Computed values

r2SCAN+rVV10 gives amorphous Al88Ti12 oxide (remark: a learned potential made the glass) an electronic dielectric constant of 3.14 and a static dielectric constant of 10.5.
r²SCAN gives MgAg<sub>4</sub>Zn<sub>5</sub> (P4/mmm, no. 123) a field gradient Vzz (Mg) of -0.16 ×10²¹ V/m², a field gradient's asymmetry (Mg) of 0.00, a quadrupole coupling size (Mg) of 0.772 MHz and a highest NQR line (Mg) of 0.232 MHz.
r²SCAN gives MoPt2Si3 (Pmc21) an elastic constant (C44) of 67.8 GPa, an elastic constant (C55) of 107 GPa and an elastic constant (C66) of 140 GPa.
GGA-PBEsol predicts that Sn<sub>3</sub>SeTe<sub>2</sub> (C2/c, no. 15) (ε<sub>biax</sub> = -1.6% in the (001) plane) has an energy relative to the unstrained cell of 3.256 meV/atom and a mean in-plane stress, positive in tension of -1.072 GPa.
r2SCAN+rVV10 gives amorphous Si49Ga21Te30 (remark: a learned potential made the glass) a density of 4.200 g/cm³, a Young's modulus of 56.662 GPa, a mean coordination of 3.553, a mean bond length of 2.494 Å and a formation energy of 0.030 eV/atom.
HSE06 + SOC gives electrons in strontium hydride iodide (SrHI) (P4/nmm, no. 129) a highest power factor over relaxation time (with a coefficient of at least 100 microvolt per K, 300 K) of 7.0 ×10¹⁰ W/(m K² s).
PET-OMat-S (machine-learned potential) predicts that MgInAlTe4 (I-4) has a formation energy of -0.5 eV/atom.
HSE06+D3 gives monoclinic copper germanium sulfide a magnetic moment of 0.0 μB/atom.
r²SCAN predicts that m-MgB<sub>12</sub>C<sub>2</sub> (at 600 kelvin) has a lattice thermal conductivity within one 100 nm grain (a) of 15 W/(m K), a lattice thermal conductivity within one 100 nm grain (b) of 10 W/(m K) and a lattice thermal conductivity within one 100 nm grain (c) of 14 W/(m K).
Boltzmann equation in the hybrid HSE06 predicts that La2O3 (R-3c) (temperature: 300) has a mean lattice thermal conductivity in HSE06 at 300 K of 5.6 W/(m K), a lattice thermal conductivity in its worst direction at 300 K by the Boltzmann equation in HSE06 of 4.79 W/(m K), a ratio of the best direction's lattice thermal conductivity to the worst's at 300 K by the Boltzmann equation in HSE06 of 1.24, a mean width of the phonons, as a share of their frequency, at 300 K by the Boltzmann equation in HSE06 of 3.13 % and a share of the lattice thermal conductivity that is tunnelling between modes at 300 K by the Boltzmann equation in HSE06 of 6.64 %.
RPA@r2SCAN gives NbSn (Pm-3m, no. 221) a formation energy of 0.0 eV/atom.
r2SCAN+rVV10 gives SrLaSbTe (R3m, no. 160) an elastic constant (C11) of 80.0 GPa, an elastic constant (C12) of 22.9 GPa, an elastic constant (C13) of 30.9 GPa, an elastic constant (C33) of 66.3 GPa, an elastic constant (C44) of 35.5 GPa and an elastic constant (C14) of 12.6 GPa.
HSEsol gives Sr7Ga16PoTe16Se16 (P1) a volume of 29 Å³/atom.
r²SCAN gives YMg<sub>4</sub>Rh (Pmma, no. 51) a plasma frequency of 3.69 eV, a rms Fermi velocity of 4.44 ×10⁵ m/s, a resistivity times mean free path of 17.4 ×10⁻¹⁶ Ω m², a lowest plasma frequency of 2.60 eV, a highest plasma frequency of 4.31 eV and a resistivity times mean free path along best axis of 13.2 ×10⁻¹⁶ Ω m².
r²SCAN predicts that yttrium fluorosulfide (YSF) (R-3m, no. 166) (at 300 kelvin) has a lattice thermal conductivity (a) of 6.4 W/(m K), a lattice thermal conductivity (b) of 6.4 W/(m K) and a lattice thermal conductivity (c) of 5.4 W/(m K).
WC predicts that the TaNi(001) surface (P4/nmm, no. 129) (5.8-Å-thick slab) (remark: doubtful: it includes the strain energy of another functional's geometry) has a surface energy of 4.0 J/m2.
r2SCAN with HSE06 band edges predicts that an yttrium vacancy in double perovskite Sr<sub>2</sub>YSbO<sub>6</sub> has a unpaired electrons (charge +3) of 0.00, a unpaired electrons (charge +1) of 0.00, a unpaired electrons (charge 0) of 1, a unpaired electrons (charge -1) of 0.00, a unpaired electrons (charge -2) of 1 and a unpaired electrons (charge -3) of 0.00.
r²SCAN predicts that MgZr<sub>2</sub>As<sub>2</sub> (P4/mbm, no. 127) has a volume of 19 Å³/atom.
HSE06+D3(BJ) predicts that TlGaSSe (R3m, no. 160) has a volume of 24 Å³/atom.
WC gives HgGaAlS3Se (P1) an electron effective mass of 0.19 m_e.
r²SCAN predicts that a neutral manganese vacancy in YbMn<sub>2</sub>Si<sub>2</sub> (I4/mmm, no. 139) (Mn-rich growth conditions) has a unrelaxed formation energy of 1.89 eV and a change of net moment of 3.4 μB.
r²SCAN gives HfZr<sub>12</sub>Al<sub>3</sub> (P4/mmm, no. 123) a shear modulus of 48.9 GPa, a Young's modulus of 126 GPa, a Poisson ratio of 0.29, a density of 6.51 g/cm³, a hydrostatic bulk modulus of 97.5 GPa and a universal anisotropy index of 0.98.
r²SCAN predicts that Mn<sub>5</sub>FeRh<sub>6</sub> (Immm, no. 71) has a resistivity times mean free path along worst axis of 34.4 ×10⁻¹⁶ Ω m².
r2SCAN+U gives CsTlNpBr<sub>6</sub> (P-31c, no. 163) a nearest neighbours (Np–Br) of 2.78 Å, a nearest neighbours (Tl–Br) of 3.38 Å and a nearest neighbours (Cs–Br) of 3.65 Å.
r²SCAN gives the LaMn<sub>7</sub>O<sub>12</sub>(110) surface (Im-3, no. 204) (terminated by 2 O over O and, on the other side, terminated by 2 O over Mn<sub>4</sub>O<sub>2</sub>) a mean surface energy of 1.16 J/m² and a mean tensile surface stress averaged over directions of 3.3 N/m.
MACE-MPA-0 (machine-learned potential) predicts that NbNi<sub>5</sub> (F-43m, no. 216) has a longitudinal speed of sound in a polycrystal of 6.506 km/s, a transverse speed of sound in a polycrystal of 3.454 km/s and an elastic Debye temperature of 500.8 K.
HSE predicts that RbAs<sub>4</sub>F<sub>13</sub> (I-4, no. 82) has a calculated least direct gap of 7.10 eV and a calculated band gap with spin-orbit coupling of 6.92 eV.
r2SCAN+rVV10 predicts that I4/mmm TiAl<sub>3</sub>(001) grown on Fm-3m NiO(100) has a shortest distance across of 1.89 Å.
HISS predicts that Ag<sub>6</sub>InAl (P4/mmm, no. 123) has a density of states within about 0.4 eV of the Fermi level of 0.256 states/eV per atom.
r²SCAN predicts that BaIn<sub>4</sub>F<sub>12</sub> (Im-3m, no. 229) has a volume of 19 Å³/atom.
r²SCAN gives Sr<sub>2</sub>Au<sub>3</sub>ZnGa<sub>4</sub> (P-4m2, no. 115) a volume of 21 Å³/atom.
r2SCAN+rVV10 shifted to the HSE06 gap gives Rb2CeBr6 (P21/c) a calculated onset above band gap of 0.21 eV, an onset of direct absorption at 10 per μm of 2.99 eV, a direct absorption at 589 nm of 0.00 per μm and an efficiency of an ideal solar cell 0.5 μm thick by direct absorption of 5.4 %.